We ran r²SCAN+rVV10 on B31 rhodium silicide and found that its mass density is 8.02 g/cm^3, its energy relative to the most stable decomposition products is -54 meV per atom, its cohesive energy is 6.17 eV/atom and its DOS at E_F is 0.26 per eV per atom. When it is measured, the density is 8.071 g/cm³ (MnP type, X-ray density).